DFT results

## Hg<sub>3</sub>Ti<sub>3</sub>B<sub>4</sub> (P-3m1, #164), (0001) surface plane
DFT (r2SCAN) results
surface energy: 0.70 J/m2